Computed values

1. Fe2CrSe4 (Cm, No. 8): r²SCAN m_e* 3.30 m_0
2. GeSn3O8 (P2/m): PBEsol m_e* 0.18 m_0
3. K3Ca2NpO6 (C2/m, No. 12): r²SCAN m_e* 12.00 m_0
4. LaAgW2O8 (P-1, No. 2): r²SCAN m_e* 1.70 m_0
5. FrK2PtO2 (Pnnm): r²SCAN m_e* 6.70 m_0
6. ScAlN2 (R3m): GLLB-SC (remark: doubtful) m_e* 1.64 m_0
7. ThHfN2Te (P21/m, No. 11): r²SCAN m_e* 0.89 m_0
8. ZnInGaTeS3 (P1, No. 1): r²SCAN m_e* 0.20 m_0